Computed values

Crystal; Symmetry; Functional; ε_1 at 633 nm; Imaginary permittivity ε″ at 633 nm
Cr₂IrC; R3m; r2SCAN; 4.4; 42
SrZn₁₁; I4₁/amd; r2SCAN; -18; 48
Y₂Pd₃; Immm; r2SCAN; -0.27; 12
SrAgZnAl₂; Imm2; r2SCAN; -7.5; 16
Mg₆Rh₅Au; Cmmm; r2SCAN; -9.4; 16
SrAg₂Ga₂; P4/nmm; r2SCAN; -16; 12
Pd3PtAs2; Cmc21; r2SCAN; -2.9; 21
CaPd₂PtB; P4/mmm; r2SCAN; -2.7; 27
Mg2Pt3Al; Cmmm; r2SCAN; -6.3; 15
Ca₃InAl; Cmcm; r2SCAN; -8.8; 11
Ni₂RuInB; P4/mmm; r2SCAN; -3.2; 20
SnTe₂; P2₁/m; r2SCAN+rVV10; -4.2; 17